| Crystal | Space group | Theory | Saturation magnetic polarisation Js [T] | Electron spin polarisation at εF [%] |
|---|---|---|---|---|
| EuRbGeS4 | #4 | r2SCAN+rVV10 | 0.37 | 96 |